DFT results

crystal	symmetry	method	result
PdAu2	#139	r²SCAN	ε_2 at 0.5 eV excluding the intraband (Drude) term 14; ε_2 at 0.75 eV excluding the intraband (Drude) term 12; ε_2 at 1 eV excluding the intraband (Drude) term 21; ε_2 at 1.25 eV excluding the intraband (Drude) term 23; ε_2 at 1.5 eV excluding the intraband (Drude) term 21; ε_2 at 2 eV excluding the intraband (Drude) term 14
Nb16AgAu	#12	GGA-PBEsol	θ_D from the mean sound velocity 298.8 K